Calculated properties

Cs3As2Cl9 (space group P-3m1), conduction electrons / HSE06 + SOC / highest power factor over relaxation time (300 K): 15 ×10¹⁰ W/(m K² s) / highest power factor over relaxation time (600 K): 27 ×10¹⁰ W/(m K² s) / highest power factor over relaxation time (900 K): 33 ×10¹⁰ W/(m K² s)
La4N2S3 (space group C2/m), p-type transport / HSE06 + SOC / highest power factor over relaxation time (600 K): 25 ×10¹⁰ W/(m K² s) / highest power factor over relaxation time (900 K): 34 ×10¹⁰ W/(m K² s)